DFT results

When BrInO$_{4}$Sb$_{2}$ [No. 123] is calculated with r2SCAN, the ab-plane hole mass is 0.80 m_0 and the hole effective mass along c is 0.90 m_0.
We ran RPBE on cadmium telluride and found that its effective isotropic shear modulus μ is 12.8 GPa, its isotropic modulus of elasticity E is 33.7 GPa, its Poisson's ratio (polycrystalline average) is 0.314, its C11 is 41.1 GPa, its C12 is 24.9 GPa and its C13 is 24.9 GPa. In experiments on CdTe (F-43m), the shear modulus is 13.9 GPa (polycrystal), the Young's modulus is 37 GPa (zincblende), the Poisson's ratio is 0.4, the C11 is 53.8 GPa (293 K) and the C12 is 36.1 GPa.